DFT results

compound  symmetry  functional  result
Hg5ZnSe3Te3  P3m1  Stillinger-Weber (force field)  unit cell volume (12 atoms) 359.3 Å³
Na2PtC2  P-3m1  SevenNet-0 (machine-learned potential)  unit cell volume 94.15 Å³; number of formula units Z 1; volume per atom 18.83 Å³
KAu2As  I-42d  r2SCAN+rVV10  unit cell volume 495.0 Å³; number of formula units Z 4
LaPd6As  P4/mmm  PBEsol  volume of the conventional unit cell 130.9 Å³; number of formula units Z 1
Ti2InS3  P-3m1  PBE  unit cell volume (6 atoms) 116.8 Å³; volume per atom 19.46 Å³
TiS2  P63/mmc  r2SCAN+rVV10  conventional cell volume (Z = 2) 117.5 Å³
Ag2CdPbTe4  I-42m  LDA  volume of the unit cell (16 atoms) 525.9 Å³; volume per atom 32.87 Å³
Al2In2N2PAs  P1  r2SCAN  conventional cell volume 140.2 Å³; number of atoms in the cell 8; volume per atom 17.53 Å³
Ti6O7  R-3  r2SCAN  unit cell volume (hexagonal axes, 39 atoms) 390.8 Å³; volume per atom 10.02 Å³
Mn3Ga4  Immm  MACE-MPA-0 (machine-learned potential)  unit cell volume (14 atoms) 202.1 Å³
Sn3O5  Pbca  r2SCAN+rVV10  unit-cell volume (Z = 8) 887.0 Å³; volume per atom 13.86 Å³
NiSi3P4  Pmn21  r2SCAN  unit cell volume 830.9 Å³; number of atoms in the cell 48